First-principles data

formula  functional  remark  result
Ag (111) in contact with ZrSi2 (001)  r2SCAN+rVV10  -  work of interfacial separation per unit area 2.01 J/m2; interfacial work of adhesion (bounded above by 2γ of the metal) 2.01 J/m2; wetting angle 52 °; interfacial distance 2.02 Å
P4/nmm WO3 (001)/Pm-3m SrMnO3 (100) stack  r2SCAN+rVV10  -  interface separation energy 0.631 J/m2; shortest nearest-neighbour distance across the interface 1.93 Å; dipole-induced potential shift at the interface 0.150 eV
F-43m LiAlGe (110)/I-42d CuInSe2 (110) stack  r2SCAN+rVV10  -  interface separation energy 1.52 J/m2; shortest nearest-neighbour distance across the interface 2.38 Å; dipole-induced potential shift at the interface -0.592 eV
Im-3m W(110) on P2/c GdTaO4(001), fit 4  r2SCAN+rVV10  this method failed a lab check: work of separation  interface separation energy 2.06 J/m2
K (110) in contact with CeO2 (111)  r2SCAN+rVV10  this method failed a lab check: a work of adhesion's change between two substrates  work of interfacial separation per unit area 1.03 J/m2; interfacial work of adhesion (bounded above by 2γ of the metal) 0.26 J/m2; wetting angle 0 °
Im-3m Cs (110)/Pm-3m LaPd3 (110) stack  r2SCAN+rVV10  -  interface separation energy 1.14 J/m2; shortest nearest-neighbour distance across the interface 3.25 Å; contact potential difference (CPD) -2.01 eV
P6/mmm BaAg5 (10-10)/Pbca PdS2 (001) stack  r2SCAN+rVV10  this method failed a lab check: work of separation  interface separation energy 1.11 J/m2
Pnnm PtGe2 (101)/Fm-3m CoSi2 (111) stack  r2SCAN+rVV10  -  interface separation energy 2.46 J/m2; shortest nearest-neighbour distance across the interface 2.37 Å
Pbam PbZrO3 (011)/P-3m1 BaMg2Sb2 (10-11) stack  r2SCAN+rVV10  -  interface separation energy 1.05 J/m2; shortest nearest-neighbour distance across the interface 1.92 Å; dipole-induced potential shift at the interface 0.33 eV
Fm-3m Rh (100)/Pm-3m HfIr3 (100) stack, lattice match 2  r2SCAN+rVV10  -  interface separation energy 6.65 J/m2; shortest nearest-neighbour distance across the interface 2.76 Å; contact potential difference (CPD) 0.280 eV
P42/mnm SnO2 (101)/Pbam PbZrO3 (011) stack  r2SCAN+rVV10  -  interface separation energy 1.47 J/m2; shortest nearest-neighbour distance across the interface 2.00 Å; dipole-induced potential shift at the interface 0.68 eV
Amm2 BaTiO3 (100)/I-42m Ag2ZnSnS4 (001) stack  r2SCAN+rVV10  -  interface separation energy 0.817 J/m2; shortest nearest-neighbour distance across the interface 2.49 Å